{"compound": "thallium indium selenide", "space_group": "I4/mcm, No. 140", "method": "PBE", "volume of the unit cell [Å³]": 476.8, "number of formula units Z": 4}
{"compound": "FrNiH", "space_group": "Cmcm, No. 63", "method": "HSE06", "volume of the unit cell [Å³]": 294.0, "number of atoms in the cell": 12}
{"compound": "MnIrCoAl", "space_group": "F-43m, No. 216", "method": "PBEsol", "volume of the unit cell (16 atoms) [Å³]": 198.6}
{"compound": "TlAgS", "space_group": "Pnma", "method": "optB86b-vdW", "volume of the unit cell [Å³]": 269.4, "number of atoms in the cell": 12}
{"compound": "Mo5Ge3", "space_group": "I4/mcm, No. 140", "method": "r2SCAN", "volume of the unit cell [Å³]": 480.6, "number of formula units Z": 4}
{"compound": "In4MnPd5", "space_group": "P4/mmm, No. 123", "method": "SevenNet-l3i5 (machine-learned potential)", "remark": "not the ground state", "volume of the unit cell (10 atoms) [Å³]": 175.1}
{"compound": "SnGeSi6", "space_group": "Pm, No. 6", "method": "PBEsol", "volume of the unit cell [Å³]": 174.8, "number of atoms in the cell": 8}
{"compound": "CsKPbF6", "space_group": "P312, No. 149", "method": "PBEsol+D3", "volume of the unit cell [Å³]": 206.5, "number of formula units Z": 1}
{"compound": "RhPd4Zn5", "space_group": "P4/mmm, No. 123", "method": "PBEsol", "volume of the unit cell [Å³]": 135.6, "number of formula units Z": 1}
{"compound": "RbK4CuO2S", "space_group": "P4/mmm, No. 123", "method": "PBEsol", "volume of the unit cell (9 atoms) [Å³]": 239.5}
{"compound": "CaFe2PAs", "space_group": "I4mm, No. 107", "method": "LDA", "volume of the unit cell [Å³]": 144.4, "number of atoms in the cell": 10}
{"compound": "K3SeO4F", "space_group": "I4/mcm, No. 140", "method": "PBEsol", "volume of the unit cell (36 atoms) [Å³]": 602.3}
{"compound": "WTcSb", "space_group": "F-43m, No. 216", "method": "r2SCAN", "volume of the unit cell (12 atoms) [Å³]": 229.4}
{"compound": "GaAlB2N4", "space_group": "R3m, No. 160", "method": "PBEsol", "volume of the unit cell (hexagonal axes) [Å³]": 200.6, "number of formula units Z": 3}
{"compound": "Cd6HgTe7", "space_group": "R3m", "method": "Stillinger-Weber (force field)", "volume of the unit cell (hexagonal axes) [Å³]": 1425, "number of formula units Z": 3}
{"compound": "Rb2NaInH6", "space_group": "Fm-3m, No. 225", "method": "PBEsol", "volume of the unit cell [Å³]": 614.8, "number of formula units Z": 4, "volume per atom [Å³]": 15.37}
{"compound": "Na2Pd2In", "space_group": "P-3m1", "method": "r2SCAN+rVV10", "volume of the unit cell (5 atoms) [Å³]": 107.7}
{"compound": "TaWS4", "space_group": "P-3m1, No. 164", "method": "PBE+D3(BJ)", "volume of the unit cell (Z = 2) [Å³]": 217.3, "volume per atom [Å³]": 18.11}
{"compound": "rhombohedral nickel subselenide", "space_group": "R32, No. 155", "method": "PET-MAD-S 1.6 (machine-learned potential)", "volume of the unit cell (hexagonal axes) [Å³]": 223.3, "number of formula units Z": 3}
{"compound": "barium thiocyanate", "space_group": "C2/c, No. 15", "method": "r2SCAN", "volume of the unit cell [Å³]": 611.8, "number of formula units Z": 4, "volume per atom [Å³]": 21.85}
{"compound": "Cu2GaF6", "space_group": "Pnnm", "method": "r2SCAN", "volume of the unit cell [Å³]": 227.0, "number of formula units Z": 2, "volume per atom [Å³]": 12.61}
{"compound": "RuCo2NiSi8", "space_group": "Cmmm, No. 65", "method": "PET-OMat-S (machine-learned potential)", "volume of the unit cell [Å³]": 326.8, "number of atoms in the cell": 24, "volume per atom [Å³]": 13.62}
{"compound": "BaLa2In2Se7", "space_group": "Pbam", "method": "MS2", "volume of the unit cell [Å³]": 662.2, "number of atoms in the cell": 24}
{"compound": "Zr6RuTe2", "space_group": "P-62m, No. 189", "method": "r2SCAN", "volume of the unit cell [Å³]": 195.2, "number of formula units Z": 1}